First-principles data

LaPdPb₂ (space group P4/mmm)
functional: PET-OMAD-S (machine-learned potential)
remark: doubtful: the cell and its end members may not have kept one structure
ΔE_mix vs. Pm3̄m LaPb₃ and Pm3̄m LaPd₃: 24.56 meV atom⁻¹